Simulation summary

lead palladium oxide (Pccm) was studied in r2SCAN+rVV10, where its density equals 9.52 g/cm^3, its E_hull (compound itself excluded from the hull) equals 29 meV/atom and its cohesion energy equals 4.25 eV/atom.
Be1 Cd1 S2 (Pna2₁) was studied in r2SCAN meta-GGA, where its density equals 4.03 g/cm^3, its E_hull (compound itself excluded from the hull) equals 31 meV/atom and its cohesion energy equals 3.68 eV/atom.
K1 Li1 S2 Zn1 (I4̄m2) was studied in r2SCAN+rVV10, where its density equals 2.90 g/cm^3, its E_hull (compound itself excluded from the hull) equals -33 meV/atom and its cohesion energy equals 3.39 eV/atom.
Within r2SCAN meta-GGA, As1 La8 P3 Sb4 (I4/mmm) is found to have a density of 5.727 g/cm^3, an average distance from each atom to its closest neighbor of 3.165 Å, a cell parameter a of 8.976 Å, a c-axis lattice parameter of 12.71 Å and an average La-site bond length (6 nearest neighbors) of 3.175 Å.
Pd1 Rh5 Ti6 (Immm) was studied in r2SCAN meta-GGA, where its density equals 8.46 g/cm^3.
As1 Cd1 Se1 Y1 (P3̄) was studied in r2SCAN+rVV10, where its density equals 5.65 g/cm^3, its E_hull (compound itself excluded from the hull) equals 64 meV/atom and its cohesion energy equals 4.08 eV/atom.
Cu1 Ir3 (Pm3̄m) was studied in revTPSS, where its density equals 19.66 g/cm^3 and its electronic DOS g(EF) equals 1.37 per eV per atom.
Cu2 La2 O5 (Pbam) was studied in r2SCAN+U, where its density equals 7.06 g/cm^3 and its E_hull (compound itself excluded from the hull) equals 33 meV/atom.
B19C2N19 (R3m) (no spin) was studied in HSE06 hybrid DFT, where its density equals 3.54 g/cm^3.
Na2TlAsSe4 (I-42m) was studied in r2SCAN meta-GGA, where its density equals 4.551 g/cm^3, its average distance from each atom to its closest neighbor equals 2.604 Å, its cell parameter a equals 7.512 Å, its c-axis lattice parameter equals 8.292 Å and its average As-site bond length (4 nearest neighbors) equals 2.328 Å.
amorphous Fe₀.₇₉P₀.₁₆Si₀.₀₅ alloy was studied in r2SCAN meta-GGA (remark: a learned potential made the glass), where its density equals 7.04 g/cm^3.
Within r2SCAN meta-GGA, SrSnSiO5 (C2/c) is found to have a density of 5.05 g/cm^3.
In the lab, Sb2S3 (Pnma) shows a density of 4.64 g/cm³ (288 to 298 K) and a cohesive energy of 3.12 eV per atom (heats of formation). stibnite (antimony(III) sulfide) was studied in r2SCAN+rVV10, where its density equals 4.57 g/cm^3, its E_hull (compound itself excluded from the hull) equals -68 meV/atom and its cohesion energy equals 3.28 eV/atom.
C1 Y3 (Immm) was studied in optB86b-vdW, where its density equals 4.65 g/cm^3, its E_hull (compound itself excluded from the hull) equals 57 meV/atom and its electronic DOS g(EF) equals 1.38 per eV per atom.
Mg1 Na2 O12 Si4 Sn1 (P2/c) was studied in r2SCAN meta-GGA, where its density equals 3.70 g/cm^3, its E_hull (compound itself excluded from the hull) equals -25 meV/atom and its cohesion energy equals 5.75 eV/atom.
Within r2SCAN meta-GGA, amorphous Mo₀.₅₂W₀.₃₃B₀.₁₅ alloy (remark: a learned potential made the glass) is found to have a density of 12.7 g/cm^3.